{"formula": "Ag1 Ba2 Cu1", "sg": "No. 160", "case": "-2% biaxial strain in the (11-20) plane", "xc": "PBEsol", "lowest optical phonon at the zone centre (negative if imaginary) [cm⁻¹]": 47.71}
{"formula": "As1 Ba1 H1 Mg1", "sg": "No. 129", "case": "neutral hydrogen self-interstitial (H(i)), 32-atom cell, from the pure elements", "xc": "MACE-MPA-0 (machine-learned potential)", "defect formation energy [eV]": 0.56}
{"formula": "Mn2 O8 V3", "sg": "No. 12", "xc": "spin-polarised G0W0@HSE06", "margin from the conduction edge up to the lowest empty d level by G0W0 from HSE06 [eV]": 0.00}
{"formula": "Au1 Fe1 Pd6", "sg": "No. 12", "case": "(31-2) facet", "xc": "r²SCAN", "work function [eV]": 5.04}
{"formula": "Al3 In1 P3 Sb1", "sg": "No. 25", "xc": "GW (G0W0@r²SCAN)", "calculated band gap [eV]": 1.69}
{"formula": "HfW2N3", "sg": "R32", "xc": "PBEsol", "lowest optical phonon at the zone centre (negative if imaginary) [cm⁻¹]": 130.1, "resistivity from phonons at 300 K (in the basal plane) [μΩ cm]": 31.70, "resistivity from phonons at 300 K (along c) [μΩ cm]": 46.91, "electron-phonon coupling constant λ": 0.568, "electrons' mean free path at 300 K [nm]": 4.138}
{"formula": "Ag2 Fe1 Ge1 S4", "sg": "No. 121", "xc": "r²SCAN", "energy above hull [meV/atom]": 14, "cohesive energy [eV/atom]": 3.63, "density [g/cm³]": 4.59}
{"formula": "Au2InGaSe2Te2", "sg": "C2", "xc": "r²SCAN", "remark": "without LO-TO splitting", "top optical phonon [cm⁻¹]": 234}
{"formula": "Ca3 La1 O6 Rh1", "sg": "No. 167", "xc": "r²SCAN", "mean phonon frequency (Ca) [cm-1]": 197, "mean phonon frequency (La) [cm-1]": 146, "mean phonon frequency (Rh) [cm-1]": 250, "mean phonon frequency (O) [cm-1]": 370}
{"formula": "Ba3Bi2Se6", "sg": "C2/m", "xc": "HSE06", "calculated band gap [eV]": 1.24}
{"formula": "amorphous Si0.9Sr0.1O1.9 on GaN", "xc": "r²SCAN with hybrid band edges", "remark": "a learned potential made the glass; this method failed a lab check: barrier for electrons", "electron barrier [eV]": 4.001}
{"formula": "Ga4AlSb5", "sg": "R3m", "case": "at 300 K", "xc": "r²SCAN+rVV10", "lattice thermal conductivity [W/(m K)]": 31, "isotopically pure lattice thermal conductivity [W/(m K)]": 32, "lattice thermal conductivity in 100 nm grains [W/(m K)]": 9.0, "lattice thermal diffusivity [mm²/s]": 23, "isochoric heat capacity [MJ/(m³ K)]": 1.37, "heat capacity weighted anharmonic linewidth percent of frequency": 0.45}
{"formula": "Mg2HfCo9", "sg": "R-3m", "xc": "r²SCAN", "states at the Fermi level [per eV per atom]": 0.89}
{"formula": "Br2 Cs2 I4 Th1", "sg": "No. 12", "xc": "r²SCAN + spin-orbit coupling", "valence spin splitting [meV]": 0.00, "valence spin splitting coefficient α [eV Å]": 0.00, "conduction spin splitting [meV]": 0.00, "conduction spin splitting coefficient α [eV Å]": 0.00}
{"formula": "Rb2Ca2AsP", "sg": "P4mm", "xc": "HSE06", "calculated least direct gap [eV]": 2.41, "calculated band gap with spin-orbit coupling [eV]": 2.21}
{"formula": "Au1 Nb2 S6", "sg": "No. 12", "xc": "r²SCAN+rVV10", "electrons per atom (filled shells, Au 5d)": 9.1, "band centre from the Fermi level (filled shells, Au 5d) [eV]": -5.80, "electrons per atom (filled shells, Nb 4d)": 3.9, "electrons per atom (filled shells, S 3p)": 4.4, "band centre from the Fermi level (filled shells, S 3p) [eV]": -3.70}